Computed values

rhombohedral BiOF in No. 166, at the lattice parameters of ErOF
functional: DFT-PBEsol
remark: without LO-TO splitting
ω_max(Γ): 530 cm⁻¹

wurtzite InAs, arsenic vacancy, under the most favorable growth conditions for the defect
functional: r2SCAN+rVV10 with HSE06 band edges
E_form (EF at midgap): 1.81 eV

cubic MnCoRhGe in No. 216
functional: DFT-r2SCAN
Ge 4s PDOS per atom integrated over occupied states: 1.4
occupied Ge 4s band centre relative to EF: -10.04 eV
Ge 4p PDOS per atom integrated over occupied states: 3.1
occupied Ge 4p band centre relative to EF: -4.58 eV

tetragonal MnPtHfO6 in No. 102
functional: r2SCAN+U
electron effective mass in the ab plane: 1.2 m_e
electron effective mass along the c axis: 2.1 m_e

orthorhombic Ba(NO3)Cl in No. 62, chlorine on the oxygen site, Wyckoff 8d, x = 0.07, y = 0.55, z = 0.35
functional: r2SCAN with HSE06 band edges
remark: further charges may be stable
no-phonon line energy for hole trapping by the defect in charge state -1: 2.60 eV
mean energy of the phonons coupled to hole capture by a centre of charge -1: 56 meV
ΔEb (classical, nonradiative hole capture, q = -1): 0.20 eV

orthorhombic ZrPd4Sn in No. 65
functional: DFT-r2SCAN
interband contribution to ε2 at 0.5 eV: 35
interband contribution to ε2 at 0.75 eV: 34
interband contribution to ε2 at 1 eV: 22
interband contribution to ε2 at 1.25 eV: 13
interband contribution to ε2 at 1.5 eV: 12
interband contribution to ε2 at 2 eV: 17

rhombohedral Sr2Mn2Ni15 in No. 166
functional: DFT-r2SCAN
formation energy from the elements: 0.0 eV/atom

M-type LuTaO4, zirconium-on-lutetium substitution
functional: r2SCAN with HSE06 band edges
emission bandwidth at 300 K for hole capture by a center of charge 0: 0.65 eV

kesterite-type Cu2ZnGeTe4, germanium on the zinc site, under the most favorable growth conditions for the defect
functional: r2SCAN+rVV10 with HSE06 band edges
remark: further charges may be stable
E_form (EF at midgap): 0.95 eV

CeAg2In in Fm-3m
functional: DFT-r2SCAN
magnetic moment per atom: 0.0 μ_B/atom

trigonal PbPtTeO6 in No. 163
functional: DFT-r2SCAN
energy above the convex hull: 0.0 meV/atom
cohesive energy (E_coh): 4.13 eV/atom
density: 8.02 g cm⁻³
formation enthalpy with spin-orbit coupling: -1.006 eV/atom

hexagonal La3Th4Ga3 in No. 186
functional: DFT-r2SCAN
magnetic moment per atom: 0.0 μ_B/atom

orthorhombic Y4RhTe3 in No. 65
functional: OFR2
remark: doubtful: it includes the strain energy of another functional's geometry
formation energy from the elements: -1.3 eV/atom

orthorhombic Mg3HgO4 in No. 47
functional: SevenNet-0 (machine-learned potential)
minimum optical phonon frequency ω_min at the Γ point (imaginary modes negative): -127.6 cm⁻¹

tetragonal Y2NiIrB2N2 in No. 115
functional: DFT-r2SCAN
reflectivity at 450 nm: 33 %
reflectivity at 550 nm: 36 %
reflectivity at 633 nm: 42 %
reflectivity at 650 nm: 42 %

orthorhombic Rb4P3 in No. 63
functional: r2SCAN+rVV10
c-axis hole effective mass: 1.3 m_e
hole effective mass along the b axis: 5.1 m_e
hole effective mass along the a axis: 18 m_e